First-principles data

monoclinic La$_8$N$_5$ (space group C2/m) by r2SCAN → Drude plasma energy ħΩ_p 1.67 eV, RMS Fermi velocity 1.91 ×10⁵ m/s, electrical resistivity times electron MFP 37.6 ×10⁻¹⁶ Ω m², ω$_p$,min 1.51 eV, largest intraband plasma frequency 1.80 eV, electrical resistivity times electron mean free path (ρ·λ) for transport along the best axis 31.7 ×10⁻¹⁶ Ω m²
tetragonal Zn$_4$MgO$_5$ (space group I4/m) by HSE06 → calculated electronic band gap 3.17 eV; vs measured: Zn0.8Mg0.2O (alloy, wurtzite, P63mc): optical gap 3.75 eV (film, 300 K, nominal composition, Mg fraction 0.1725 by EDX, Tauc plot of absorption)